Experimentally, W2ZrO8 (P213) has a = 9.18 Å (cubic, 2 K, high-resolution powder diffraction). rVV10 predicts that cubic W2ZrO8 in P213 has a unit-cell edge length a of 9.297 Å.